Computed values

Ti2Si (I4/mcm) / PET-OMat-S (machine-learned potential) / unit cell volume (12 atoms) 187.4 Å³
ZnTe (F-43m) / r2SCAN meta-GGA / unit cell volume 226.4 Å³ / number of formula units Z 4
cobalt(II,III) oxide (Fd-3m) / MS2 / unit cell volume (Z = 8) 524.7 Å³
Ba7Ta16TcO48 (Cm) / r2SCAN meta-GGA / unit cell volume 2236 Å³ / number of formula units Z 2 / volume per atom 15.53 Å³
Ta4W (R-3m) / DFT (PBEsol) / unit cell volume (hexagonal axes) 257.9 Å³ / number of atoms in the cell 15
SnGe2As3 (C2/m) / r2SCAN+rVV10 / unit cell volume (24 atoms) 603.1 Å³
Ag4SnSe4 (Cmcm) / r2SCAN+rVV10 / unit cell volume 905.4 Å³ / number of formula units Z 4
bcc antimony / vdW-DF / unit cell volume 60.17 Å³ / number of atoms in the cell 2